Q: What does DFT-HSE06 give for Ba2CoKN (space group P4/mmm)?
A: The lowest Γ-point phonon frequency excluding acoustic modes (imaginary reported as negative) is -49.19 cm⁻¹.

Task: estimate the DFT-r2SCAN result for CuScS2 (space group No. 156) (T/K = 600).
Answer: wavenumber below which vibrational modes carry 50% of the heat current 43 cm⁻¹ and wavenumber below which vibrational modes carry 90% of the heat current 146 cm⁻¹

Task: estimate the DFT-HSE06 result for Mg replacing In in Ba2InSbSe5 (space group No. 36) (remark: further charges may be stable; By its imaginary polar vibration the perfect crystal would distort at 0 K, and these numbers are for the undistorted form).
Answer: trap level E_t − E_v (1+/1-) 0.12 eV and trap depth E_c − E_t (1+/1-) 1.36 eV

Task: estimate the r2SCAN with HSE06 band edges result for Al replacing Be in MgBeSn2P4 (space group No. 82) (under the most favorable growth conditions for the defect) (remark: further charges may be stable).
Answer: ΔE_f(q = +1) with the Fermi energy at the VBM -0.91 eV